Calculations on orthorhombic Sr₄SSe₃ (space group Pmmm, no. 47) with GGA-PBEsol yield a conventional cell volume of 231.6 Å³, a number of formula units Z of 1 and a volume per atom of 28.95 Å³.
Calculations on monoclinic Mg₂Cd₂Te₃Se (space group C2, no. 5) with r2SCAN+rVV10 yield a volume of the conventional unit cell of 514.1 Å³ and a number of formula units Z of 2.